Calculations on tetragonal MgAs2 (space group I4122) with r²SCAN+rVV10 yield a volume of the conventional unit cell (12 atoms) of 286.3 Å³.
Calculations on cubic perovskite calcium metastannate (space group Pm-3m) with CHGNet 0.3.0 (machine-learned potential) yield a volume of the conventional unit cell (5 atoms) of 67.26 Å³.
Calculations on Ga3P2As (space group Imm2) with RPBE yield a volume of the conventional unit cell (12 atoms) of 272.5 Å³.
Calculations on hexagonal Ti6IrGa2 (space group P-62m) with r2SCAN meta-GGA yield a volume of the conventional unit cell of 147.6 Å³, a number of formula units Z of 1 and a volume per atom of 16.40 Å³.
With DFT (PBEsol), we obtain for trigonal ordered Ga0.5Al0.5N (space group P3m1) a volume of the conventional unit cell (4 atoms) of 43.70 Å³ and a volume per atom of 10.93 Å³.
Calculations on tetragonal NiAgIn4 (space group I422) with MACE-MPA-0 (machine-learned potential) yield a volume of the conventional unit cell of 251.4 Å³, a number of formula units Z of 2 and a volume per atom of 20.95 Å³.
With r2SCAN meta-GGA, we obtain for tetragonal Y5Ir2Pd (space group I4/mcm) a volume of the conventional unit cell (32 atoms) of 775.4 Å³.
Calculations on cubic LiPdAl2 (space group Fm-3m) with r2SCAN meta-GGA yield a volume of the conventional unit cell (Z = 4) of 222.9 Å³.